Computed values

According to r²SCAN, monoclinic Mg₂Ag₃In (space group C2/c) has a unscreened plasma energy of free electrons of 5.82 eV, a least unscreened plasma energy over polarisations of 5.25 eV, a lowest plasmon of 9.21 eV, a plasmonic quality −ε1/ε2 at 633 nm of 1.1, a sunlight absorbed by an opaque piece of 21 % and a daylight through a 10 nm film of 20 %.
According to r²SCAN+rVV10, hexagonal Sr₂Au₂SbP (space group P6̄m2) has a calculated band gap with spin-orbit coupling of 0.00 eV.
At the r²SCAN+rVV10 level, orthorhombic Sr₂BiSbS₅ (space group Cmc2₁) shows an electrons per atom (filled shells, Bi 6s) of 2.0, a band centre from the valence band top (filled shells, Bi 6s) of -11.12 eV, an electrons per atom (filled shells, Bi 6p) of 2.2, an electrons per atom (filled shells, Sb 5s) of 1.9, a band centre from the valence band top (filled shells, Sb 5s) of -8.86 eV and an electrons per atom (filled shells, Sb 5p) of 2.4.
At the r²SCAN level, a tetragonal SrCdCl₄(112) slab (space group I4₁/a) shows a surface energy of 0.3 J/m2.
According to r²SCAN, a Heusler Co₂ZrSn(100) slab (space group Fm3̄m) (top layer 2 Co, then ZrSn and, on the other side, top layer ZrSn, then 2 Co) has a mean surface energy of 2.24 J/m² and a mean tensile surface stress averaged over directions of 2.1 N/m.
According to r²SCAN+rVV10, MoH2F8 (space group Cmc21) has a bulk modulus of 15 GPa.
According to r²SCAN, monoclinic Ta₄W₃ (space group Cm) has a mean Bader basin volume (Ta) of 15.9 Å³ and a mean Bader basin volume (W) of 18.4 Å³.
At the r²SCAN level, orthorhombic HfCrB₄ (space group Cmmm) shows a largest atomic moment of 1.20 μB, a magnetisation of 0.00 T, a size of the spin polarisation at Fermi level of 0.00 % and a lead of parallel spins over the best other order of -14 meV per magnetic atom.
According to PBEsol, orthorhombic barium zincate (space group Cmcm) has a mean lattice thermal conductivity at 300 K of 4.169 W/(m K) and a mean lattice thermal conductivity at 300 K with a single isotope of each element of 4.191 W/(m K).
According to r²SCAN+rVV10, trigonal K₂SnAs₂S₆ (space group P3̄) (at 600 kelvin) has a median speed (heat carriers along the worst direction) of 1.4 km/s and a median lifetime (heat carriers along the worst direction) of 3.4 ps.
At the r²SCAN+rVV10 level, monoclinic Ge₃As₂P (space group C2/m) shows a shear modulus of 25.7 GPa, a Young's modulus of 61.7 GPa, a Poisson ratio of 0.20, a density of 4.83 g/cm³, a hydrostatic bulk modulus of 23.1 GPa and a universal anisotropy index of 4.0.
According to r²SCAN, rhombohedral Rb₂TaNbO₆ (space group R3m) has a lowest optical phonon at the zone centre (negative if imaginary) of 143.5 cm⁻¹.
At the r²SCAN level, orthorhombic LaRh₂B₂ (space group Fddd) shows an interband ε2 (3 eV) of 15 and an interband ε2 (5 eV) of 9.0.
At the HSE12 level, triclinic manganese thiochromite (space group P1̄) shows a calculated band gap of 2.1 eV.
According to HSE06, tetragonal K₂SCl₄I₂ (space group I4/m) has a calculated band gap of 1.9 eV.
At the r²SCAN with independent particles and HSE06's gap, at long wavelengths level, Cs2P2S6 (space group Immm) shows a long-wave birefringence by independent particles of 0.190 and a long-wave refractive index by independent particles of 2.04.
According to r²SCAN + SOC, orthorhombic KMgAuSe₂ (space group Cmme) has a valence spin splitting of 0.00 meV, a valence spin splitting coefficient α of 0.00 eV Å, a conduction spin splitting of 0.00 meV and a conduction spin splitting coefficient α of 0.00 eV Å.
According to r²SCAN, tetragonal Sc₃CoCu₂ (space group P4/mmm) has a volume of 17 Å³/atom.
According to r²SCAN+rVV10 shifted to the HSE06 gap, Sn3O2F2 (space group Pnma) has a refractive index at 589 nm (along a) of 2.16, a refractive index at 589 nm (along b) of 2.08 and a refractive index at 589 nm (along c) of 2.19.
At the r²SCAN+rVV10 level, 3C-Ag(100)/orthorhombic TlF₃(010) shows a shortest distance across of 2.28 Å and an interface dipole of -2.68 eV.
At the LDA level, rhombohedral tin ditelluride (space group R3̄m) shows a density of states within about 0.2 eV of the Fermi level of 0.550 states/eV per atom.
According to r²SCAN+rVV10, hexagonal potassium bismuthide (space group P6₃/mmc) (remark: without LO-TO splitting) has a top optical phonon of 130 cm-1.
At the r²SCAN+rVV10 with HSE06 band edges level, a Pd-site vacancy (VPd) in monoclinic palladium diselenide (space group P2₁/c) (remark: further charges may be stable) shows a unpaired electrons (charge -1) of 1 and a unpaired electrons (charge -2) of 0.00.
At the r²SCAN + SOC level, monoclinic KNb(PO₄)₂ (space group C2/c) shows a valence spin splitting of 0.00 meV, a valence spin splitting coefficient α of 0.00 eV Å, a conduction spin splitting of 0.00 meV and a conduction spin splitting coefficient α of 0.00 eV Å.